Computed values

r2SCAN run on clinopyroxene ZnSiO3 (C2/c) finished: net magnetic moment = 0.00 μB per atom
r²SCAN + SOC run on AcLaK2S4 (#10) finished: valence spin splitting = 0.00 meV, valence spin splitting coefficient α = 0.00 eV Å, conduction spin splitting = 0.00 meV, conduction spin splitting coefficient α = 0.00 eV Å
r2SCAN run on NiZr4N2 (#63) finished: plasma frequency = 3.13 eV, rms Fermi velocity = 3.09 ×10⁵ m/s, resistivity times mean free path = 16.2 ×10⁻¹⁶ Ω m², lowest plasma frequency = 2.30 eV, highest plasma frequency = 3.87 eV, resistivity times mean free path along best axis = 11.0 ×10⁻¹⁶ Ω m²
r2SCAN run on HfNi4Zn (F-43m) finished: states at Fermi level with spin-orbit coupling = 0.69 per eV per atom, cohesive energy with spin-orbit coupling = 4.69 eV/atom
r²SCAN + SOC run on Cu2CdSiTe2S2 (Fmm2) (remark: The undoped crystal's own electrons and holes change the coefficient by 10 μV/K or more up to 10¹⁸ per cm³ at 600 K and up to 10¹⁹ at 900 K, and the second set's often at heavier doping and lower temperature too. Those values, of which some even have their sign reversed, hang on the gap, and on giving electrons and holes the same relaxation time. r2SCAN usually makes a gap too narrow. HSE06 gives these bands a gap of 1.14 eV) finished: undoped Seebeck coefficient (a, 600 K) = -5 μV/K, undoped Seebeck coefficient (a, 900 K) = -24 μV/K, undoped Seebeck coefficient (b, 600 K) = -534 μV/K, undoped Seebeck coefficient (b, 900 K) = -380 μV/K, undoped Seebeck coefficient (c, 600 K) = -542 μV/K, undoped Seebeck coefficient (c, 900 K) = -389 μV/K
r²SCAN with HSE06 band edges run on IrF3 (#167), fluorine vacancy (VF), in the growth that favours it most (remark: further charges may be stable) finished: formation energy with Fermi level at valence band top (charge +1) = 2.28 eV, formation energy with Fermi level at valence band top (charge 0) = 1.91 eV, formation energy with Fermi level at valence band top (charge -1) = 3.53 eV
r²SCAN+D3(BJ) run on C6H4ClNO (#4), +2% biaxial strain in the (100) plane finished: lattice constant a = 7.118 Å, lattice constant b = 3.811 Å, lattice constant c = 11.63 Å, density = 1.524 g/cm³, mean distance to the nearest neighbour = 1.201 Å, shortest distance from N to its first shell of neighbours = 1.220 Å
r2SCAN run on Ag2IrLa6 (#14) finished: states at the Fermi level = 1.05 per eV per atom
r²SCAN+rVV10 shifted to the HSE06 gap run on GaBaSbS4 (#11) finished: onset of direct absorption at 1 per μm = 3.17 eV, computed onset above band gap = 0.10 eV, onset of direct absorption at 10 per μm = 3.47 eV, direct absorption at 589 nm = 0.00 per μm, efficiency of an ideal solar cell 0.5 μm thick by direct absorption = 2.9 %
LDA+U+SOC run on Al2Pt5Gd (#139) finished: density of states within about 0.2 eV of the Fermi level = 0.236 states/eV per atom, largest spin moment on one atom = 6.846 μB, largest orbital moment on one atom, in size = 0.013 μB
r²SCAN+rVV10 run on C6H15NO8(101) slab (#4), H-terminated, with 2 H (out of C2H3O5), CH, CH (out of CH2), N, H (out of 3 H), HO, H, O, 2 H (out of 3 H), 2 H, H (out of CH2), O, C2HO5 (out of C2H3O5) and C4H2 beneath, from the bulk band edges finished: surface ionization energy = 5.20 eV
r2SCAN run on ThSr2F8 (#139) finished: electron density of states mass = 19 m_e, effective density of conduction states at 300 K = 2e+21 per cm³, distance to the next conduction band = 0.00 eV, hole mass = 6.4 m_e, hole density of states mass = 5.3 m_e, effective density of valence states at 300 K = 3e+20 per cm³
r²SCAN+rVV10 run on Sr2Ta2O7 (010) (Cmcm) deposited on TiCoSb (110) (F-43m) finished: work of separation = 1.11 J/m², shortest distance across = 1.99 Å, interface dipole = -0.86 eV
r2SCAN run on BaB2S4 (#66) finished: field gradient Vzz (Ba) = 9.75 ×10²¹ V/m², field gradient's asymmetry (Ba) = 0.02, quadrupole coupling size (Ba) = 55.7 MHz, highest NQR line (Ba) = 27.8 MHz, field gradient Vzz (B) = -0.121 ×10²¹ V/m², field gradient's asymmetry (B) = 0.11
HSE06 run on Ag2GeO2F2 (C2/m) finished: computed least direct gap = 2.45 eV, computed band gap with spin-orbit coupling = 2.12 eV
HSE06 run on WSe2(0001) slab (#186), Se-terminated, with W, Se and Se beneath, from the bulk band edges finished: surface electron affinity = 3.69 eV [observed: WSe2 (P63/mmc): surface electron affinity 4 eV (n-type)]
r2SCAN run on Rh3FeZr4 (#123) finished: states at the Fermi level = 0.66 per eV per atom
r²SCAN+rVV10 run on ZrNaRb2Cl6 (#225) finished: net magnetic moment = 0.10 μB per atom
r2SCAN run on Ta3Nb2Fe2 (I4/mmm) finished: states at Fermi level with spin-orbit coupling = 0.65 per eV per atom, cohesive energy with spin-orbit coupling = 6.37 eV/atom
SCAN run on Hf2Zr3MoN6 (P-62m) finished: volume = 11.4 Å³ per atom
optB88-vdW run on W3MoSe4Te4 (Cm) (remark: doubtful) finished: mean electron effective mass = 0.53 electron masses
r2SCAN run on CoCdMgAs2O8 (#1), +1.6% biaxial strain in the (001) plane, other dimensions held finished: net magnetic moment = 0.23 μB per atom
r²SCAN + SOC run on CdSiAsP (#24) finished: undoped conductivity over relaxation time (900 K) = 0.00066 ×10¹⁸ per Ω m s
r2SCAN run on WTa4GeB2 (#140) finished: shear modulus = 179 GPa, Young's modulus = 438 GPa, Poisson ratio = 0.23, density = 15 g/cm³, hydrostatic bulk modulus = 266 GPa, universal anisotropy index = 0.10
r²SCAN+U run on MgNiSiO4 (Pnma), at 300 K finished: median free path (heat carriers) = 39 nm, median speed (heat carriers) = 4.3 km/s, median lifetime (heat carriers) = 8.3 ps
HISS run on Ta2Si (#164), -3% biaxial strain in the (10-10) plane, other dimensions held finished: lowest optical phonon at the zone centre (negative if imaginary) = 133.4 cm⁻¹
HSE06 run on AlCdSbTe (#160), fluorine atom occupying a tellurium lattice site (FTe) finished: transition level above valence band (+1/-1) = 1.00 eV, transition level below conduction band (+1/-1) = 0.78 eV
HSE06 run on a-O0.6364La0.1818Si0.1818, platinum atom occupying a silicon site (PtSi), mean over sites (remark: this method failed its lab check; a learned potential made the glass) finished: effective correlation energy U (charge 0) = 0.72 eV, effective correlation energy U (charge -1) = 0.52 eV, effective correlation energy U (charge -2) = 1.70 eV, effective correlation energy U (charge -3) = -0.62 eV
r2SCAN run on BiGd6O12 (#148) (remark: may be too low, without LO-TO splitting) finished: highest phonon frequency = 617 cm-1
r2SCAN run on ZnPt2Ta (#123) finished: mean Bader basin volume (Ta) = 13.0 Å³, mean Bader basin volume (Pt) = 18.5 Å³, mean Bader basin volume (Zn) = 10.6 Å³
r2SCAN run on Sr2CuAu2 (Immm) finished: nearest neighbours (Cu–Au) = 2.66 Å, nearest neighbours (Sr–Au) = 3.21 Å
HSE06 run on PuBa2O5 (#15) finished: computed least direct gap = 2.70 eV